Computed values

Cd2As3I [C2/c] by r2SCAN+rVV10 => electron DOS mass mde 0.49 m_0, effective density of states at the conduction band edge at 300 K 8.6e+18 cm^-3, splitting between the lowest and second-lowest conduction bands 0.85 eV, effective mass of a hole (m*h) 0.66 m_0, DOS effective mass m*_DOS (holes) 1.0 m_0, VB effective density of states at 300 K 2.5e+19 cm^-3
TlAgO(SeO4) [C2/c] by r2SCAN meta-GGA => electron DOS mass mde 0.36 m_0, effective density of states at the conduction band edge at 300 K 5.5e+18 cm^-3, splitting between the lowest and second-lowest conduction bands 3.11 eV, effective mass of a hole (m*h) 7.0 m_0, DOS effective mass m*_DOS (holes) 9.0 m_0, VB effective density of states at 300 K 6.8e+20 cm^-3